{"compound": "LiSi3P3", "space_group": "Pmc2_1, No. 26", "method": "DFT-r2SCAN", "unit cell volume (14 atoms) [Å³]": 273.3}
{"compound": "Li3Ca4Zn5", "space_group": "Pm, No. 6", "method": "DFT-r2SCAN", "unit cell volume (12 atoms) [Å³]": 269.3}